First-principles data

amorphous W25O75, substitutional Ce impurity at the W site, average over sites by HSE06 hybrid DFT (remark: this method failed its lab check; a learned potential made the glass) → (0/-) CTL above the VBM 2.36 eV, (0/-) CTL below the CBM 1.41 eV, (-/2-) CTL above the VBM 1.29 eV, (-/2-) CTL below the CBM 2.47 eV, (2-/3-) CTL above the VBM 3.04 eV, (2-/3-) CTL below the CBM 0.73 eV
layered perovskite BaLa2In2O7, substitutional Y impurity at the Ba site by HSE06 hybrid DFT → (+/-) CTL above the VBM 3.90 eV, (+/-) CTL below the CBM 0.18 eV
3C-carborundum, Si-on-C antisite defect by HSE06 hybrid DFT → (+/0) CTL above the VBM 0.38 eV, (+/0) CTL below the CBM 1.85 eV
potassium beryllium phosphate (KBePO4) in Pna21, substitutional C impurity at the O site, 4a site at (0.01, 0.59, 0.01) by HSE06 hybrid DFT → (2+/+) CTL above the VBM 1.69 eV, (2+/+) CTL below the CBM 5.52 eV, (+/0) CTL above the VBM 3.96 eV, (+/0) CTL below the CBM 3.24 eV, (0/-) CTL above the VBM 4.51 eV, (0/-) CTL below the CBM 2.70 eV
yttrium molybdate (Y2Mo3O12) in Pba2, O vacancy by HSE06 hybrid DFT (remark: further charges may be stable) → (2+/+) CTL above the VBM 2.78 eV, (2+/+) CTL below the CBM 2.25 eV, (+/0) CTL above the VBM 4.23 eV, (+/0) CTL below the CBM 0.81 eV
Bi3Al5O12 in Ia-3d, substitutional Pb impurity at the Bi site by r2SCAN with HSE06 band edges → (0/-) CTL above the VBM 1.29 eV, (0/-) CTL below the CBM 3.07 eV
AgCuAl2O4 in P-6m2, interstitial O by HSE06 hybrid DFT (remark: further charges may be stable) → (0/2-) CTL above the VBM 1.56 eV, (0/2-) CTL below the CBM 0.78 eV
monoclinic hafnium(IV) oxide, complex of a substitutional Ta impurity at the Hf site and a substitutional Lu impurity at the Hf site by PBE0 → (+/0) CTL above the VBM 0.67 eV, (0/-) CTL above the VBM 5.17 eV, (-/2-) CTL above the VBM 5.80 eV
Li3AlF6 in Pna21, Mg on Al's site by DD-RSH-CAM (remark: further charges may be stable) → (0/-) CTL above the VBM 4.87 eV, (0/-) CTL below the CBM 10.69 eV
Ba4TiN4 in P-1, interstitial N by HSE06 hybrid DFT → (+/0) CTL above the VBM 0.55 eV, (+/0) CTL below the CBM 1.12 eV, (0/-) CTL above the VBM 1.01 eV, (0/-) CTL below the CBM 0.67 eV
bronze-phase titanium(IV) oxide, substitutional Ga impurity at the Ti site, 4i position, fractional coordinates 0.19, 0, 0.78 by HSE06 hybrid DFT → (0/-) CTL above the VBM 1.14 eV, (0/-) CTL below the CBM 3.24 eV
gallium mononitride (GaN), substitutional Ca impurity at the Ga site by r2SCAN with HSE06 band edges (remark: further charges may be stable) → (0/-) CTL above the VBM 0.74 eV, (0/-) CTL below the CBM 2.46 eV [measured: GaN (P63mc): defect level above the valence band = 169 meV (for Ca, acceptor), defect level above the valence band = 169 meV (for Ca, acceptor, ion-implanted, approximate)]
cesium tetrathioarsenate (Cs3AsS4) in Pnma, substitutional F impurity at the S site, 4c site (0.21, 0.25, 0.75) by r2SCAN+rVV10 with HSE06 band edges (remark: further charges may be stable) → (+/-) CTL above the VBM 1.78 eV, (+/-) CTL below the CBM 1.70 eV
dilithium cyanamide (Li2CN2) in I4/mmm, Cu in an interstitial position by HSE06 hybrid DFT → (+/0) CTL above the VBM 2.81 eV, (+/0) CTL below the CBM 2.08 eV, (0/-) CTL above the VBM 3.62 eV, (0/-) CTL below the CBM 1.27 eV
c-diindium trioxide, complex of the O vacancy and a substitutional Zr impurity at the In site by HSE06 hybrid DFT → (3+/2+) CTL above the VBM 2.33 eV, (3+/2+) CTL below the CBM 0.28 eV, (2+/+) CTL above the VBM 2.37 eV, (2+/+) CTL below the CBM 0.23 eV
pectolite (NaCa2Si3O8(OH)), substitutional Mg impurity at the Na site by HSE06 hybrid DFT → (+/-) CTL above the VBM 6.13 eV, (+/-) CTL below the CBM 0.63 eV
anorpiment (As2S3) in P-1, interstitial H by HSE06 hybrid DFT → (+/0) CTL above the VBM 1.47 eV, (+/0) CTL below the CBM 1.16 eV, (0/-) CTL above the VBM 1.64 eV, (0/-) CTL below the CBM 1.00 eV
wurtsalt ZnZrN2 in P3m1, H in an interstitial position by r2SCAN with HSE06 band edges → (+/-) CTL above the VBM 2.30 eV, (+/-) CTL below the CBM 0.91 eV
stannite Ag2CdGeSe4, Cd-on-Ag antisite defect by r2SCAN+rVV10 with HSE06 band edges (remark: further charges may be stable) → (+/0) CTL above the VBM 0.86 eV, (+/0) CTL below the CBM 0.01 eV
tetragonal BaTiO3 in P4mm, Cr on Ba's site by HSE06 hybrid DFT (remark: further charges may be stable; By its imaginary polar vibration the perfect crystal would distort at 0 K, and these numbers are for the undistorted form) → (3+/+) CTL above the VBM 1.03 eV, (3+/+) CTL below the CBM 2.32 eV, (+/0) CTL above the VBM 2.22 eV, (+/0) CTL below the CBM 1.13 eV
Cu2ZnIn2S5 in Cm, substitutional Sn impurity at the In site, 2a site at (0.6, 0, 0.6) by r2SCAN with HSE06 band edges → (+/0) CTL above the VBM 1.08 eV, (+/0) CTL below the CBM 0.07 eV
Sb2AsS2 in C2/m, substitutional Cl impurity at the S site, 4i position, fractional coordinates 0.2, 0, 0.74 by HSE06 hybrid DFT (remark: further charges may be stable) → (+/0) CTL above the VBM 0.64 eV, (+/0) CTL below the CBM 0.00 eV
α-aluminum(III) oxide in R-3c, complex of a substitutional Si impurity at the Al site and a substitutional C impurity at the Al site by HSE06 hybrid DFT (remark: C_Al–Si_Al(-2) has rearranged away from the named sites; the host may rearrange around C_Al–Si_Al(-2); C_Al–Si_Al(-3) has rearranged away from the named sites; the host may rearrange around C_Al–Si_Al(-3)) → (2-/3-) CTL above the VBM 6.00 eV, (2-/3-) CTL below the CBM 2.11 eV
CuAu-I Ga0.5Al0.5As, H in an interstitial position by r2SCAN with HSE06 band edges → (+/-) CTL above the VBM 0.81 eV, (+/-) CTL below the CBM 1.03 eV